DFT-PBEsol predicts that Sn₂GeSi₅ (space group Amm2) has a unit cell volume of 377.0 Å³ and a number of formula units Z of 2.
DFT (r2SCAN) gives AlW₂ScB₄ (space group P6₃/mmc) a unit cell volume of 174.4 Å³, a number of atoms in the cell of 16 and a volume per atom of 10.90 Å³.
r²SCAN+rVV10 predicts that NbGaPb₂O₆ (space group Cm) has a unit cell volume (Z = 2) of 259.6 Å³.
PET-MAD-S 1.6 (machine-learned potential) predicts that CuSrO₂ (space group Cmcm) has a unit cell volume (Z = 4) of 228.0 Å³.